First-principles data

| compound | symmetry | system | theory | remark | result |
|---|---|---|---|---|---|
| cubic Pt4Sn4Sr3 | I-43m, cubic | - | r²SCAN | - | Bader partial charge averaged over Sr sites 1.43 e; Bader partial charge averaged over Pt sites -1.50 e; Bader partial charge averaged over Sn sites 0.43 e |
| Al6GaP4As3 | R3m | - | PET-OMAD-S (machine-learned potential) | - | Hill-averaged shear modulus G_H 39.94 GPa; Hill Young's modulus E_H 102.0 GPa; elastic modulus C11 138.1 GPa; elastic modulus C12 50.16 GPa; elastic modulus C13 40.41 GPa; elastic modulus C33 145.3 GPa |
| AgSn2TeSe3 | R-3m | neutral Sn-on-Te antisite, 28-atom cell, from the pure elements | r²SCAN | - | formation energy 0.74 eV |
| cubic FeGaMnTi | F-43m, cubic | (311) face | r2SCAN+rVV10 | - | surface energy σ 2.31 J m⁻² |
| trigonal NiO6SbV | P-31c, trigonal | - | r2SCAN+U | - | average nickel spin moment with its induced spin polarisation included 2 μ_B |
| cubic barium ferroniobate | Fm-3m, cubic | Ta atom occupying a Nb lattice site (Ta_Nb), 1 in every 4 substituted | HSE | not the ground state | calculated widest band gap in the vicinity of the Fermi level 2.682 eV; calculated energy gap between occupied and unoccupied states 2.682 eV; total spin moment m_s of the cell 20 μ_B; maximum local spin moment 4.235 μ_B |
| hexagonal Ca10F2O24P3V3 | P-6, hexagonal | - | HSE | - | calculated electronic band gap 5.53 eV |
| monoclinic Ga4Yb | C2/m, monoclinic | - | r²SCAN | - | lightness (L*) 81; a* value 0.00; colour coordinate b* -2; chroma in the CIE L*a*b* colour space 2 |